Computed values

tetragonal zircon bismuth vanadate(100) / HSE06, as a correction to r2SCAN / surface electron affinity by HSE06 4.30 eV / surface ionisation energy by HSE06 8.17 eV